| Compound | Symmetry | Case | Method | Remark | Result | lab value |
|---|---|---|---|---|---|---|
| Zr5Zn | P-62m | - | r2SCAN | - | elastic stiffness c33 166.6 GPa; elastic stiffness c44 42.09 GPa; Poisson's ratio (Voigt–Reuss–Hill average) 0.293; longitudinal wave speed c_L in a polycrystal 4.801 km/s; transverse acoustic velocity v_T in polycrystalline form 2.598 km/s; Debye temperature from elastic constants 308.9 K | - |
| 4H-carborundum | - | sulfur–carbon complex (S_{C}–C_{i}) | HSE06 | S_C–C_i(0) has rearranged away from the named sites; S_C–C_i(-1) has rearranged away from the named sites | acceptor ionization energy (−/0) 3.03 eV; (−/0) thermodynamic transition level below the conduction band edge 0.11 eV | - |
| Ag1 Ca1 Ge2 Zn1 | I-4m2 | - | r2SCAN | - | volume-normalised absorption cross-section of a small spherical particle in water over 400–700 nm 11 μm²/μm³; volume-normalised absorption cross-section of a small spherical particle in water over 700–1350 nm 9.0 μm²/μm³ | - |
| Al1 Be1 O8 P1 Si1 V1 | P3 | - | r²SCAN+U | - | site magnetic moment (max.) 2.29 Bohr magnetons; net magnetization 0.00 T; energy advantage of parallel spin alignment over the best alternative arrangement -1.1 meV per magnetic atom | - |
| C10H24BrN2NaO5 | C2 | - | r²SCAN+rVV10 | - | ΔE_hull 121 meV per atom; cohesive energy of the solid 4.18 eV/atom; crystal density 1.64 g/cm³ | - |
| Cu3 Ga1 Zn1 | Cmcm | - | r2SCAN | - | position of the reflectivity dip 430 nm; reflectance at the dip 52 % | - |
| molybdenum diphosphide | Cmc21 | electrons | r²SCAN + SOC | The undoped crystal's own electrons and holes change the coefficient by 10 μV/K or more up to 10²¹ per cm³ at 300 K, up to 10²¹ at 600 K and up to 10²¹ at 900 K, and the second set's often at heavier doping and lower temperature too. Those values, of which some even have their sign reversed, hang on the overlap, and on giving electrons and holes the same relaxation time. r2SCAN can close a real gap. HSE06 gives these bands no gap | S at carrier concentration 1e+18 cm⁻³ and T = 600 K 0 μV/K; S at carrier concentration 1e+19 cm⁻³ and T = 600 K 0 μV/K; S at carrier concentration 1e+20 cm⁻³ and T = 600 K 0 μV/K; S at carrier concentration 1e+21 cm⁻³ and T = 600 K -6 μV/K | - |
| Sb2 Si1 Ta4 | I4/mcm | - | r2SCAN | - | DOS at E_F with SOC 0.51 per eV per atom | - |
| Al9 Ca1 Pd2 | I41/amd | - | r2SCAN | - | elastic shear modulus 31.2 GPa; tensile modulus 84.4 GPa; Poisson ratio (ν) 0.35; crystal density 4.02 g/cm³; B 96.2 GPa; universal elastic anisotropy (A_U) 0.45 | - |
| As1 Cl3 F6 H1 O1 P1 | Pnma | - | r²SCAN+rVV10 | - | ΔE_hull 80 meV per atom; cohesive energy of the solid 3.47 eV/atom; crystal density 2.68 g/cm³ | - |
| Br2 H1 K1 | R-3m | - | optPBE-vdW | - | hole effective mass (harmonic mean over directions) 1.424 m₀; elastic stiffness c11 10.66 GPa; elastic stiffness c12 8.70 GPa; elastic stiffness c13 10.85 GPa; elastic stiffness c33 25.36 GPa | - |
| Cu2 Ge1 Hg1 S1 Te3 | Cm | - | HSE06 | - | calculated lowest direct bandgap 0.49 eV; bandgap calculated with spin–orbit coupling (SOC) 0.25 eV | - |
| copper metagermanate | C2/m | - | r²SCAN+rVV10 | - | ΔE_hull 93 meV per atom; cohesive energy of the solid 4.72 eV/atom; crystal density 5.46 g/cm³ | CuGeO3 (Pmma): density = 5.11 g/cm³ |
| Ag4 F2 O1 | C2/m | - | HSE06 | - | magnitude of the largest O magnetic moment within atomic spheres 0.27 Bohr magnetons | - |
| Ba2IrO6 | P63mc | - | r2SCAN | - | magnitude of the spin contribution to the iridium magnetic moment in the presence of SOC 0.32 Bohr magnetons; total spin magnetic moment with spin-orbit coupling 0.91 μB per formula unit | - |
| Cd3 Se1 Te2 | Cc | selenium vacancy, in the growth that favours it most | r²SCAN+rVV10 with HSE06 band edges | - | E_form (E_F at midgap) 1.59 eV | - |